DFT results

IrPt3Rh4 [R-3m] / r2SCAN+SOC / unit-cell volume (hexagonal axes, 24 atoms): 345.0 Å³
antiperovskite Mn3PtN [Pm-3m] / DFT (PBEsol) (remark: not the ground state) / unit-cell volume (Z = 1): 55.61 Å³ / volume per atom: 11.12 Å³
LaPaO4 [R-3m] / DFT (r2SCAN) / unit-cell volume (hexagonal axes): 254.7 Å³ / number of atoms in the cell: 18 / volume per atom: 14.15 Å³
Ba2MgCd2 [Immm] / r2SCAN+rVV10 / unit-cell volume: 354.3 Å³ / number of formula units Z: 2
Sr2Cu3Zn8Al6 [R-3m] / DFT (PBEsol) / unit-cell volume (hexagonal axes): 919.4 Å³ / number of formula units Z: 3
Mn3Ge [P63/mmc] / PET-OMat-S (machine-learned potential) / unit-cell volume: 92.72 Å³ / number of formula units Z: 2
2H-WSSe / PET-OMat-S+D3(BJ) (machine-learned potential) / unit-cell volume: 112.4 Å³ / number of atoms in the cell: 6
Cs2IrCl4Br2 [I4/mmm] / DFT (PBEsol) / unit-cell volume: 542.0 Å³ / number of formula units Z: 2
Pt5Cu2Ni [R-3m] / MACE-MPA-0 (machine-learned potential) / unit-cell volume (hexagonal axes, Z = 3): 345.4 Å³
MgZnO2 [Pmc21] / DFT (PBE) / unit-cell volume (8 atoms): 98.18 Å³
B7NP6 [I-4m2] / DFT (r2SCAN) / unit-cell volume (Z = 2): 302.9 Å³
SrPdH6 [R-3m] / WC / unit-cell volume (hexagonal axes): 236.6 Å³ / number of formula units Z: 3
ordered Rb0.5Li0.5LuO2 [R3m] / DFT (r2SCAN) / unit-cell volume (hexagonal axes, 24 atoms): 344.6 Å³ / volume per atom: 14.36 Å³
Sn2SSe3 [P-3m1] / PBE+D3(BJ) / unit-cell volume: 297.6 Å³ / number of formula units Z: 2 / volume per atom: 24.80 Å³
perovskite strontium hafnium sulfide / hybrid DFT (HSE06) / unit-cell volume (20 atoms): 465.5 Å³
Mo4Ru5Al [P4/mmm] / PET-MAD-S 1.6 (machine-learned potential) / unit-cell volume: 143.9 Å³ / number of formula units Z: 1